DFT results

crystal; space group; case; functional; remark; result
CsNaTlBr3; P2_1/m; -; r2SCAN shifted to the HSE06 gap+SOC; -; "refractive index at 589 nm for light polarized at 10° to a 1.91; n(589 nm) nearly ⊥ ab 1.96; refractive index nb at 589 nm 2.00"
Ca4Ta2O9; P-3c1; neutral Ta vacancy, Ta-rich; r²SCAN; -; "unrelaxed defect formation energy 19.72 eV; change in net magnetic moment 1 μ_B"
Rb2InHfV3O12; P2_13; -; r2SCAN+U; -; "ρ_calc 4.33 g/cc; formation energy with respect to competing phases -26 meV/atom"
rhombohedral Al4C3(0001)/rhombohedral KPrS2(0001) heterojunction; -; -; r2SCAN+rVV10 with HSE06 band edges; 4f levels left out; "VBO (film − the substrate) -0.50 eV; CBO (film − the substrate) -1.43 eV"
TiNbN; P4/nmm; -; SevenNet-l3i5 (machine-learned potential); -; maximum zone-centre phonon frequency ω_max of the modelled cell 663.0 cm⁻¹
Hg4BeSe5; I-4; CB electrons; HSE06+SOC; -; "maximum power factor per unit relaxation time (PF/τ) at 300 K 0.88 ×10¹⁰ W/(m K² s); maximum power factor per unit relaxation time (PF/τ) at 600 K 2.4 ×10¹⁰ W/(m K² s); maximum power factor per unit relaxation time (PF/τ) at 900 K 4.6 ×10¹⁰ W/(m K² s)"
Mg2CoRh9; P4/mmm; -; r²SCAN; -; formation enthalpy -0.1 eV/atom
Ba7PdAu4; Cm; -; r²SCAN; -; "Fermi-level DOS projected onto Ba 5d orbitals (per eV per Ba atom) 0.69; Fermi-level DOS projected onto Pd 4d orbitals (per eV per Pd atom) 0.037; Fermi-level DOS projected onto Au 5d orbitals (per eV per Au atom) 0.022"
iron thiogallate (FeGa2S4); I-42m; -; HSE06; -; "optical dielectric constant 5.52; refractive index 2.35; n_max − n_min 0.025; optical reflectivity at photon energies below Eg 0.162; αe 21.1 Å³ per formula unit"
Cr4OF11; P2; -; r2SCAN+U; -; local magnetic moment on O -0.40 μ_B
CoP4O12; P2_1; -; r2SCAN+U; -; "Vzz at the Co nucleus 18.8 ×10²¹ V/m²; ηQ(Co) 0.03; size of the Co NMR quadrupolar coupling CQ 191 MHz; highest pure quadrupole resonance frequency of cobalt 40.8 MHz"
spinel nickel germanate; -; biaxially strained by +2% in the (001) plane, cell otherwise fixed; PBEsol+DMFT; -; "maximum PM-phase persistent d-shell moment 1.883 μ_B; largest equal-time local magnetic moment of any d shell 1.914 μ_B"
MgCdSi2P4; I-4; CB electrons; r2SCAN+SOC; -; "Seebeck coefficient α for a doping density of 1e+18/cm³ at 600 K -480 uV/K; Seebeck coefficient α for a doping density of 1e+19/cm³ at 600 K -286 uV/K; Seebeck coefficient α for a doping density of 1e+20/cm³ at 600 K -138 uV/K; Seebeck coefficient α for a doping density of 1e+21/cm³ at 600 K -64 uV/K"
RbScGeCl6; P312; -2.25% biaxial strain parallel to (10-10); BLYP; -; volume per atom 33 Å^3/atom
Ba4Au2CuAgAs4; Imm2; -; PET-MAD-S 1.6 (machine-learned potential); -; volume per atom 27 Å^3/atom
Zr3S4; Pm-3m; -; r²SCAN; -; "modulus of elasticity in shear 64 GPa; Young's modulus 164 GPa"
Au5Hg8(321); I-43m; -; r²SCAN; perhaps lowered by a distortion; surface energy per unit area 0.2 J m-2
Ni2Ga3(01-11); P-3m1; NSP calculation; r²SCAN; -; surface energy per unit area 1.4 J m-2
BaInFeF6; P3m1; -; PBEsol; -; highest spin magnetic moment among all atomic sites 3.992 μ_B
rhombohedral PdCoO2(01-12) on top of orthorhombic InGaN2(100) [wurtzite (11-20)]; -; -; r2SCAN+rVV10; this method failed a lab check: work of separation; work of separation 1.87 J m-2
PdSCl4; C2/c; -; HSE06; -; theoretical bandgap 1.3 eV
BaSr3Ir(101); P2_1; Sr-terminated, with Sr and Ir beneath; r2SCAN+rVV10; -; work function 2.5 eV
Tl5TaSe6; C2/m; -; r2SCAN+rVV10; -; formation enthalpy -0.5 eV/atom
Na2CdGe2S6; Cc; on the r2SCAN structure; G0W0 and the Bethe-Salpeter equation, for the lowest exciton, which may be dark or indirect; -; theoretical optical band gap 3.66 eV